{"compound": "VTaO4", "space_group": "R-3m", "method": "PET-OMat-S+D3(BJ) (machine-learned potential)", "volume of the unit cell (hexagonal axes, Z = 3) [Å³]": 179.0, "volume per atom [Å³]": 9.943}
{"compound": "In2AlP2Sb", "space_group": "P3m1", "method": "PET-OMAD-S (machine-learned potential)", "cell volume [Å³]": 157.6, "number of atoms in the cell": 6}
{"compound": "Hf4ZrTi2IrSi8", "space_group": "Pm", "method": "r²SCAN", "cell volume (Z = 1) [Å³]": 256.3}
{"compound": "CaBeSi", "space_group": "P6_3/mmc", "method": "r2SCAN+rVV10", "volume of the conventional unit cell [Å³]": 113.2, "number of atoms in the cell": 6, "volume per atom [Å³]": 18.87}
{"compound": "Ga2Se3", "space_group": "I4_1md", "method": "SOGGA", "cell volume [Å³]": 540.5, "number of atoms in the cell": 20}
{"compound": "Cs2LiRuCl6", "space_group": "P-3m1", "method": "r2SCAN+rVV10", "unit cell volume [Å³]": 261.1, "number of atoms in the cell": 10, "volume per atom [Å³]": 26.11}
{"compound": "Zr4S5Te3", "space_group": "Pm", "method": "PBE+D3(BJ)", "unit cell volume [Å³]": 296.9, "number of formula units Z": 1}
{"compound": "Sc4TaP4N", "space_group": "Immm", "method": "PBEsol", "unit cell volume [Å³]": 321.4, "number of atoms in the cell": 20}
{"compound": "NbCo2Ni", "space_group": "P4/mmm", "method": "r²SCAN", "unit-cell volume [Å³]": 47.48, "number of formula units Z": 1, "volume per atom [Å³]": 11.87}
{"compound": "TcZn15Sn16Sb16P16", "space_group": "P1", "method": "r2SCAN+rVV10", "unit-cell volume [Å³]": 1684, "number of formula units Z": 1}
{"compound": "HfZr7N8", "space_group": "Fm-3m", "method": "r²SCAN", "unit-cell volume (64 atoms) [Å³]": 768.0}
{"compound": "Ga2Ge3Bi5", "space_group": "R-3m", "method": "r2SCAN+rVV10", "volume of the unit cell (hexagonal axes, Z = 6) [Å³]": 1832, "volume per atom [Å³]": 30.54}